crystal, space group, method, result
Mg2GaPN4, Pmn21, r²SCAN shifted to the HSE06 gap, refractive index at 589 nm (along a) 2.11; refractive index at 589 nm (along b) 2.04; refractive index at 589 nm (along c) 2.06
Ag₂HgGeTe₃Se, "Cm, No. 8", r²SCAN+rVV10 shifted to the HSE06 gap, refractive index at 589 nm (nearly perpendicular to the ab plane) 3.22; refractive index at 589 nm (at 9° from a) 3.09; refractive index at 589 nm (along b) 3.58
W3Se2S4, P3m1, r²SCAN+rVV10 shifted to the HSE06 gap, refractive index at 589 nm (across c) 4.58; refractive index at 589 nm (along c) 3.02
GaPBr, R-3m, r²SCAN+rVV10 shifted to the HSE06 gap, refractive index at 589 nm (across c) 2.62; refractive index at 589 nm (along c) 2.72